Simulation summary

Compound & Space group & Functional & Result \\
\hline
tetragonal SnAgIn2 & P4/mmm & DFT (PBE) & volume of the conventional unit cell (Z = 1) 97.81 Å³ \\
tetragonal Ti2RhRu & P4/mmm & DFT (PBEsol) & volume of the conventional unit cell 57.04 Å³; number of atoms in the cell 4 \\
rhombohedral Ga4InP4Sb & R3m & r2SCAN meta-GGA & volume of the conventional unit cell (hexagonal axes, 30 atoms) 685.4 Å³ \\
MgHgSeTe & R3m & SevenNet-0 (machine-learned potential) & volume of the conventional unit cell (hexagonal axes) 772.7 Å³; number of formula units Z 6 \\